Calculated properties

| Crystal | Space group | Method | Remark | Result |
|---|---|---|---|---|
| ZrTa3Al2 | Fmm2, #42 | SevenNet-0 (machine-learned potential) | - | volume of the unit cell (24 atoms) 432.5 Å³ |
| B2 RhIn | - | DFT (r2SCAN) | - | volume of the unit cell 33.05 Å³; number of formula units Z 1 |
| MgS | P63mc, #186 | DFT (PBE) | - | volume of the unit cell 462.3 Å³; number of atoms in the cell 20; volume per atom 23.12 Å³ |
| Cu2SnSeS2 | Cmc21, #36 | DFT (r2SCAN) | - | volume of the unit cell (24 atoms) 504.0 Å³; volume per atom 21.00 Å³ |
| Pb4Hg3S6Se | R3m | DFT (PBEsol) | - | volume of the unit cell (hexagonal axes, 42 atoms) 1282 Å³; volume per atom 30.53 Å³ |
| YCo2P2 | I4/mmm, #139 | PET-OMat-S (machine-learned potential) | - | volume of the unit cell (Z = 2) 138.3 Å³; volume per atom 13.83 Å³ |
| CdHgSe2 | R3m, #160 | Stillinger-Weber (force field) | - | volume of the unit cell (hexagonal axes) 335.0 Å³; number of formula units Z 3 |
| La4Ge2Bi | I-42d, #122 | r²SCAN+rVV10 | - | volume of the unit cell (Z = 4) 861.6 Å³; volume per atom 30.77 Å³ |
| Na2HgGeSe4 | I-42m, #121 | DFT (PBEsol) | - | volume of the unit cell 380.1 Å³; number of atoms in the cell 16 |
| Mg2Cd4SeTe5 | P3m1, #156 | DFT (PBEsol) | - | volume of the unit cell (Z = 1) 393.9 Å³ |
| HfZrC2 | P3m1, #156 | DFT (r2SCAN) | - | volume of the unit cell 204.1 Å³; number of formula units Z 4 |
| PtPd2Au | C2/m | EAM (force field) | - | volume of the unit cell (Z = 2) 122.1 Å³; volume per atom 15.26 Å³ |
| Mn2CoPb | F-43m, #216 | PET-OMat-S (machine-learned potential) | - | volume of the unit cell 242.3 Å³; number of formula units Z 4 |
| La2FeAlO6 | I4/m, #87 | DFT (PBE) | doubtful: the run may have ended in a false, metastable or unconverged electronic or spin state | volume of the unit cell (20 atoms) 228.7 Å³; volume per atom 11.43 Å³ |
| AgGaSiSe4 | I-4, #82 | DFT (PBEsol) | - | volume of the unit cell 343.9 Å³; number of formula units Z 2 |
| HfSn3Se2S6 | C2/m | PBE+D3(BJ) | - | volume of the unit cell (24 atoms) 557.9 Å³ |